DFT results

## TlMnScS3 in Cmcm, #63
HSE06 results
calculated minimum vertical gap between the valence and conduction bands: 2.50 eV
calculated band gap with SOC: 2.37 eV

## MnPtF6 in R-3, #148
r2SCAN+U results
Néel transition temperature: 17 K
T_ord (mean field): 22 K
Weiss temperature θW: -24 K
magnon bandwidth: 2.5 meV
maximum magnon velocity: 1.6 km s⁻¹

## CaMg7Zn5 in Imm2, #44
r²SCAN results
DOS at EF: 0.30 per eV per atom

## RbIn4Br5 in I4/m, #87
r2SCAN+rVV10 results
remark: has imaginary modes
largest imaginary phonon frequency: -44 cm⁻¹
highest phonon frequency ω_max: 133 cm⁻¹
frequency of the highest longitudinal optical (LO) mode at the Γ point: 133 cm⁻¹

## Ag2HgSnTe2S2 in C2, electrons
HSE06 with spin–orbit coupling results
Seebeck coefficient S at room temperature and doping concentration 1e+18 cm⁻³: -206 μV K⁻¹
Seebeck coefficient S at room temperature and doping concentration 1e+19 cm⁻³: -69 μV K⁻¹
Seebeck coefficient S at room temperature and doping concentration 1e+20 cm⁻³: -31 μV K⁻¹

## MgPd2Te in P4/mmm, #123
r²SCAN results
L* value: 74
a* (CIELAB colour): 0.00
CIELAB yellow-blue coordinate b*: 0.00
chroma (C*ab): 1

## La2CoGa in Cmcm
r²SCAN results
interband ε2 at 3 eV: 13
interband ε2 at 5 eV: 7.4

## Hf5TiRh8In2 in P2/m, #10, +2.4% (100) biaxial strain
PET-OMAD-S (machine-learned potential) results
V/N: 16.9 Å3/atom

## ScTi3Ga3 in P63/m
r²SCAN results
average interband contribution to Im(ε) in the 800–2500 nm range: 37

## PbTiO3 (100) (Pm-3m)/Cu2WS4 (001) (I-42m)
r2SCAN+rVV10 results
work of separation W_sep: 0.46 J m-2
smallest cross-interface atomic separation: 2.85 Å
interface dipole barrier: 0.82 eV

## BaCoTeO6 in C2, #5
r2SCAN+U results
Néel transition temperature: 3.5 K
T_ord (mean field): 5.0 K
Weiss temperature θW: -2.5 K
magnon bandwidth: 3.2 meV
maximum magnon velocity: 1.2 km s⁻¹
minimum spin-wave velocity: 0.63 km s⁻¹

## HfNiP in P-6m2, #187, -2.4% (0001) biaxial strain
r2SCAN-L results
V/N: 14.0 Å3/atom

## Zr3O3N2 in Cm, #8, 300 K
r²SCAN results
force from third-order IFCs as % of that from second-order IFCs at classical thermal displacements: 13
percent 4-phonon contribution to τ⁻¹ of heat-carrying phonons: 7
percentage of lattice thermal conductivity from wave-like tunnelling: 4

## Ti4P3 in I-43d
r²SCAN results
B0: 158 GPa

## Ti2FeIn in P4/mmm
r²SCAN results
electric field gradient Vzz at In: -5.03 ×10²¹ V/m²
electric field gradient asymmetry η at the indium nucleus: 0.00
size of the In NMR quadrupolar coupling CQ: 93.9 MHz
highest nuclear quadrupole resonance frequency of indium: 15.7 MHz

## CaFe3O5 in Cmcm, #63
r2SCAN+U results
average electron effective mass: 15.00 m₀

## Fe6Ni5Zn in Cmmm, #65
r²SCAN results
magnetic moment: 1.69 μ_B/atom

## CaLa3Rh in Pm-3m
r²SCAN results
average Bader volume of Ca: 29.5 Å3
average Bader volume of La: 40.8 Å3
average Bader volume of Rh: 34.6 Å3

## Al7BN8 in Cm, #8, Mg_i defect
HSE06 results
no-phonon line energy for hole trapping by the defect in charge state +1: 2.94 eV
average phonon energy for hole capture in charge state +1: 88 meV
PL FWHM (300 K, hole capture, initial charge +1): 0.78 eV

## HgIn4P4Se in R3m, #160
PBEsol results
calculated direct gap Eg,dir: 0.211 eV

## ZnIn2SeS3 in P2/m, #10, electron carriers
HSE06 with spin–orbit coupling results
Seebeck coefficient S at T = 900 K and doping concentration 1e+18 cm⁻³: -473 μV K⁻¹
Seebeck coefficient S at T = 900 K and doping concentration 1e+19 cm⁻³: -287 μV K⁻¹
Seebeck coefficient S at T = 900 K and doping concentration 1e+20 cm⁻³: -165 μV K⁻¹

## TaB2 (10-11) (P6/mmm)/SrBiO3 (10-1) (P21/c)
r2SCAN+rVV10 with HSE06 band edges results
remark: this method failed a lab check: a barrier's change between two metals on one substrate
electron barrier height: -0.26 eV
hole barrier height: 1.35 eV

## α-FeSi2/H-terminated diamond (001) metal-semiconductor junction
r²SCAN results
γ_int: 3.16 J m-2

## Nb4VO12 in P1
r2SCAN+U and HSE06 results
remark: signs depend on the cell's orientation
piezoelectric modulus e31: 0.44 C/m2
piezoelectric modulus e32: 0.55 C/m2
piezoelectric modulus e33: -1.57 C/m2
piezoelectric modulus e34: -0.98 C/m2
piezoelectric modulus e35: 0.18 C/m2
piezoelectric modulus e36: -0.24 C/m2